First-principles data

orthorhombic InSe₂ [#63] by DFT-r2SCAN => hull distance 77 meV per atom, cohesive energy 2.98 eV atom⁻¹, D(E_F) 0.16 per eV per atom, Sommerfeld constant without mass enhancement 1.14 mJ/(mol K²), ρ 6.11 g/cm3
Cs3In2Cl7 [I4/mmm] by r²SCAN+rVV10 => hull distance 72 meV per atom, cohesive energy 3.24 eV atom⁻¹, D(E_F) 0.16 per eV per atom, Sommerfeld constant without mass enhancement 4.7 mJ/(mol K²), ρ 3.66 g/cm3
monoclinic Co₂Ni₃Cu₂ [#8] by PBEsol+DMFT => Sommerfeld coefficient γ 116.48 mJ/(mol K²)
non-crystalline B₁₂Co₅Fe₈₃ by DFT-r2SCAN (remark: a learned potential made the glass) => vibrational entropy at 300 K 3.18 k_B per atom, phonon zero-point energy 44.6 meV per atom
monoclinic Ti₂Se [#12] by DFT-r2SCAN => hull distance 31 meV per atom, cohesive energy 4.86 eV atom⁻¹, D(E_F) 0.59 per eV per atom, Sommerfeld constant without mass enhancement 4.14 mJ/(mol K²), ρ 5.28 g/cm3
orthorhombic VCu₅Au₆ [#71] by DFT-r2SCAN => hull distance 38 meV per atom, cohesive energy 3.77 eV atom⁻¹, D(E_F) 0.34 per eV per atom, Sommerfeld constant without mass enhancement 9.7 mJ/(mol K²), ρ 14.42 g/cm3, formation energy with SOC -0.057 eV atom⁻¹
orthorhombic Pt₂Ni₃ [#71] by PBEsol+DMFT => Sommerfeld coefficient γ 45.795 mJ/(mol K²)
orthorhombic Sc₂ZrO [#65] by DFT-r2SCAN => hull distance 89 meV per atom, cohesive energy 5.67 eV atom⁻¹, D(E_F) 0.78 per eV per atom, Sommerfeld constant without mass enhancement 7.36 mJ/(mol K²), ρ 4.58 g/cm3